First-principles data

A (100)-oriented surface of Zn4B6O12Te in I-43m (outermost layer half a plane of B, subsurface 2 Zn, from the bulk band edges) was studied in HSE06 hybrid DFT, where its surface ionization energy equals 8.37 eV. A (110)-oriented surface of InAlSb2 in I-42d (outermost layer Sb, subsurface InAl, from the bulk band edges) was studied in r2SCAN+rVV10, where its surface ionization energy equals 4.90 eV. The (110) surface of Mg4P6N12Te in I-43m was studied in r2SCAN meta-GGA, where its surface ionization energy equals 4.93 eV. A (010)-oriented surface of TmP5 in P21/m (outermost layer P, subsurface P and P, from the bulk band edges) was studied in r2SCAN meta-GGA (remark: 4f levels left out), where its surface ionization energy equals 5.43 eV. The (010) surface of CuCo3(PO4)4 in Pm (ending in O over O and CuCoP2O4, from the bulk band edges) was studied in r2SCAN meta-GGA, where its surface ionization energy equals 8.32 eV. Within r2SCAN meta-GGA, the (121) surface of Sr3CaGe2 in Ibam (ending in Sr over Sr and SrCa, from the bulk band edges) is found to have a surface ionization energy of 2.39 eV. Within GAM, a nanosheet of gray As in R-3m (1 monolayer) is found to have a surface ionization energy of 5.39 eV. A (11-22)-oriented surface of SrGeTeO6 in P312 (outermost layer O, subsurface 2 O, from the bulk band edges) was studied in r2SCAN meta-GGA, where its surface ionization energy equals 7.71 eV. The (110) surface of Mg2Sc2MnS6 in C2/m (15.7 Å film) was studied in DFT (PBEsol), where its surface ionization energy equals 4.78 eV. The (001) surface of δ-Y2S3 in P21/m (ending in YS over S, from the bulk band edges) was studied in r2SCAN meta-GGA, where its surface ionization energy equals 5.37 eV. A (0001)-oriented surface of hexagonal GeSb2Te4 was studied in r2SCAN+rVV10, where its surface ionization energy equals 5.05 eV. A (001)-oriented surface of BiCuO3 in Pnma (outermost layer half a plane of Bi2Cu2, subsurface O, 2 O, 2 O, O, Bi2Cu2 and O, from the bulk band edges) was studied in HSE06 hybrid DFT, where its surface ionization energy equals 6.65 eV. A (10-12)-oriented surface of In2Se3 in P-3m1 (outermost layer Se, subsurface In, from the bulk band edges) was studied in r2SCAN+rVV10, where its surface ionization energy equals 5.81 eV. Within r2SCAN meta-GGA, a (100)-oriented surface of natrolite (Na2Al2Si3O10·2H2O) (outermost layer half a plane of O, subsurface SiOH, half a plane of O and O, from the bulk band edges) is found to have a surface ionization energy of 7.38 eV. A (010)-oriented surface of WMoSe4 in Cmm2 (outermost layer 2 Se, subsurface WMo, from the bulk band edges) was studied in HSE06 hybrid DFT, where its surface ionization energy equals 5.33 eV. Within HSE06 hybrid DFT, a (101)-oriented surface of RbCuO in I4/mmm (outermost layer half a plane of Rb, subsurface O, from the bulk band edges) is found to have a surface ionization energy of 2.78 eV.